DFT results

Ag5Cu2F12 (space group C2/m); r²SCAN (remark: has imaginary modes; without LO-TO splitting); maximum zone-center phonon frequency (no LO-TO splitting): 493 cm-1
SOI2 (space group P21/m); AK13 (remark: doubtful); me*: 2.00 m_0
RhBaSiO6 (space group P312, no. 149); PBEsol+SOC; near-Fermi-level density of states (DOS, window half-width ≈ 0.2 eV): 0.636 states/eV per atom; maximum spin magnetic moment on a single atom: 0.551 μ_B; maximum absolute m_orb over all atomic sites: 0.005 μ_B
CaFe3CuAl8 (space group I4/mmm, no. 139), disordered solid solution; r²SCAN; cell volume per atom: 14.9 Å^3/atom
RhAcH6 (space group R-3m, no. 166), -2% equibiaxial strain in (0001); r²SCAN; computed smallest valence-to-conduction band gap at the same k-point: 2.772 eV
rutile GeO2 (space group P42/mnm, no. 136); r²SCAN; temperature coefficient of the conduction band edge at 300 K (fixed lattice): -0.12 meV/K; ZPR_c at fixed lattice constants: -141 meV; electron–phonon renormalisation of the conduction band minimum at 300 K with fixed lattice parameters: -157 meV
Ga2MnTi6 (space group P-62m, no. 189); r²SCAN; density of states at the Fermi level: 0.92 per eV per atom
GaLi4 (space group R-3m, no. 166); r²SCAN; ⟨V_Bader⟩(Li): 4.1 Å^3; ⟨V_Bader⟩(Ga): 65.8 Å^3